First-principles data

Compound  Space group  Method  Result
Mo3Pt2Cu3  R32  r²SCAN+rVV10  unit cell volume (hexagonal axes, 24 atoms) 343.1 Å³
CuLuS2  P2_1/c  r²SCAN+rVV10  unit cell volume (Z = 4) 280.8 Å³
Bi2Li3Sc  P-3m1  r2SCAN  volume of the conventional unit cell (6 atoms) 126.5 Å³; volume per atom 21.09 Å³
monoclinic AlNbO4  C2/m  PBEsol  volume of the conventional unit cell (Z = 4) 282.6 Å³
BaBi2Nb2O9  Fmm2  HSE06  conventional cell volume (112 atoms) 1620 Å³; volume per atom 14.46 Å³
HfMo2Si4Ti  Pm  r2SCAN  conventional cell volume 119.1 Å³; number of formula units Z 1
CsH3Mg  R-3m  r2SCAN  volume of the unit cell (hexagonal axes) 748.3 Å³; number of atoms in the cell 45
BiRhTi  F-43m  r2SCAN  cell volume (12 atoms) 241.9 Å³
SiGe3  R3m  r²SCAN+rVV10  volume of the conventional unit cell (hexagonal axes) 524.6 Å³; number of formula units Z 6
BaCaGaPd  R3m  r2SCAN  conventional cell volume (hexagonal axes) 399.9 Å³; number of atoms in the cell 12
FePdPt2  P4/mmm  r2SCAN  conventional cell volume (4 atoms) 58.08 Å³; volume per atom 14.52 Å³
rutile GeO2  P42/mnm  optB86b-vdW  cell volume 57.18 Å³; number of formula units Z 2